Computed values

Calculations on orthorhombic Gd<sub>3</sub>NbO<sub>7</sub>(100) on a rhombohedral Ga<sub>7</sub>Te<sub>10</sub>(01-12) substrate with r2SCAN+rVV10 yield a shortest interatomic distance across the interface of 1.86 angstrom.

With rev-vdW-DF2, we obtain for trigonal PdPtTe<sub>2</sub> in P-3m1, no. 164 (1 + 1 superlattice) a calculated electronic band gap of 0.0 eV.

Calculations on orthorhombic Ni<sub>5</sub>RuPt<sub>6</sub> in Immm, no. 71 with r2SCAN yield an electric field gradient V<sub>zz</sub> at Ru of -0.53 ×10²¹ V/m², a magnitude of the Ru quadrupole coupling constant of 5.91 MHz and a position of the highest-frequency peak in the ruthenium NQR spectrum of 1.77 MHz.

Calculations on orthorhombic Fe<sub>3</sub>Ni<sub>3</sub>Rh<sub>2</sub> in Pmmm, no. 47 with r2SCAN yield a 3d orbital population per Fe atom (occupied states) of 6.6, a centroid of the occupied Fe 3d PDOS (E<sub>F</sub> = 0) of -3.21 eV, a 3d orbital population per Ni atom (occupied states) of 8.8, a centroid of the occupied Ni 3d PDOS (E<sub>F</sub> = 0) of -2.12 eV, a 4d orbital population per Rh atom (occupied states) of 8.5 and a centroid of the occupied Rh 4d PDOS (E<sub>F</sub> = 0) of -2.84 eV.

Calculations on triclinic MnTa<sub>3</sub>(PO<sub>4</sub>)<sub>6</sub> in P1, no. 1 with r2SCAN+U yield a convex hull distance ΔE<sub>hull</sub> of 0.0 meV/atom, a calculated density of 4.07 g/cm3 and a heat of formation with spin-orbit effects included of -2.718 eV atom⁻¹.

With r2SCAN+rVV10, we obtain for tetragonal Ag<sub>2</sub>MnAlTe<sub>4</sub> in I-4, no. 82 (at 300 K) a heat-carrier mean free path (median) of 65 nm, a median group speed of heat-conducting phonon modes of 1.4 km/s and a τ<sub>median</sub> of heat-conducting phonons of 37 ps.

With TPSS, we obtain for orthorhombic HfVB<sub>4</sub> in Pmmm, no. 47 (1 + 1 superlattice) a mean atomic volume of 9 Å³ per atom.

With r2SCAN, we obtain for Fe3Co4 in R-3m a ρλ along the worst axis of 9.53 ×10⁻¹⁶ Ω m² and a spin polarization of the current of 71 %.

Calculations on a-SiN<sub>0.562</sub> (mass density 2.281 g cm⁻³) with r2SCAN+rVV10 (remark: a learned potential made the glass) yield a harmonic c<sub>V</sub> at 100 K of 0.228 J g⁻¹ K⁻¹, a harmonic c<sub>V</sub> at 150 K of 0.394 J g⁻¹ K⁻¹, a harmonic c<sub>V</sub> at 200 K of 0.530 J g⁻¹ K⁻¹, a harmonic c<sub>V</sub> at 250 K of 0.639 J g⁻¹ K⁻¹, a harmonic c<sub>V</sub> at room temperature of 0.724 J g⁻¹ K⁻¹ and a harmonic c<sub>V</sub> at 400 K of 0.840 J g⁻¹ K⁻¹.

With r2SCAN+rVV10, we obtain for tetragonal Tl<sub>2</sub>MgSnS<sub>4</sub> in I-42m, no. 121 a mean Bader basin volume V<sub>Bader</sub> of Tl of 26.6 Å^3, a mean Bader basin volume V<sub>Bader</sub> of Mg of 6.5 Å^3, a mean Bader basin volume V<sub>Bader</sub> of Sn of 17.5 Å^3 and a mean Bader basin volume V<sub>Bader</sub> of S of 30.5 Å^3.

With r2SCAN, we obtain for orthorhombic NiPdGe<sub>2</sub> in Pmc2<sub>1</sub>, no. 26 a plasma frequency of 4.86 eV, an rms band velocity at the Fermi level of 7.00 ×10⁵ m/s, a ρλ of 15.2 ×10⁻¹⁶ Ω m², a minimum plasma frequency of 4.18 eV, a Drude plasma energy (maximum over directions) of 5.20 eV and a ρλ along the most favorable axis of 12.6 ×10⁻¹⁶ Ω m².

With r2SCAN, we obtain for orthorhombic Sr<sub>4</sub>Pd<sub>3</sub>Cu in Pmm2, no. 25 a calculated electronic band gap of 0.0 eV.

Calculations on tetragonal Na<sub>2</sub>MgCdAs<sub>2</sub> in P-4m2, no. 115 with PBEsol+D3(BJ) yield a direction-averaged hole mass m<sub>h</sub> (harmonic mean) of 0.127 m_0.

Calculations on monoclinic C<sub>6</sub>H<sub>6</sub>N<sub>2</sub>O<sub>2</sub>S in P2<sub>1</sub>/c, no. 14 with r2SCAN + spin-orbit coupling yield a r2SCAN gap with SOC of 3.32 eV.

With PET-MAD-S 1.6 (machine-learned potential), we obtain for rhombohedral In<sub>5</sub>Ga<sub>2</sub>P<sub>3</sub>Bi<sub>4</sub> in R3m, no. 160 a lowest zone-center optical phonon frequency (negative if imaginary) of 18.91 cm-1.

Calculations on monoclinic Ag<sub>2</sub>ZnF<sub>5</sub> in Cc, no. 9 with HSE06 yield a calculated minimum direct energy gap of 0.82 eV.